First-principles data

Task: estimate the r²SCAN+rVV10 result for I4/mmm TaNi2(001) on P-4m2 InGaSb2(001) [zincblende (100)].
Answer: shortest interatomic distance across the interface 2.51 Å and interfacial dipole energy 1.05 eV

Q: What does r²SCAN+rVV10 give for I-42d SiO2(101) on Fm-3m CaF2(111)?
A: The shortest interatomic distance across the interface is 1.60 Å.

Q: What does r²SCAN+rVV10 give for HfSiS (001) [P4/nmm] on a MgS (100) [Fm-3m] substrate?
A: The shortest interatomic distance across the interface is 3.29 Å and the interfacial dipole energy is -0.0589 eV.

Q: What does r²SCAN+rVV10 give for Nb<sub>3</sub>Pt (110) [Pm-3n] on a PbS (110) [Fm-3m] substrate?
A: The shortest interatomic distance across the interface is 2.44 Å.

Task: estimate the r²SCAN+rVV10 result for Fm-3m Au(110) on Pm-3m TlBr(110).
Answer: shortest interatomic distance across the interface 2.69 Å and interfacial dipole energy 0.365 eV

Q: What does r²SCAN+rVV10 give for Ag (111) [Fm-3m] on a TiO<sub>2</sub> (100) [P4<sub>2</sub>/mnm] substrate?
A: The shortest interatomic distance across the interface is 2.42 Å and the interfacial dipole energy is -0.81 eV.

Q: What does r²SCAN+rVV10 give for Al (111) [Fm-3m] on a MnPS<sub>3</sub> (001) [C2/m] substrate?
A: The shortest interatomic distance across the interface is 3.22 Å and the interfacial dipole energy is -0.06 eV.

Q: What does r²SCAN+rVV10 give for P4/mbm Nb3B2(111) on P212121 BaGeO3(001)?
A: The shortest interatomic distance across the interface is 2.00 Å and the interfacial dipole energy is 1.52 eV.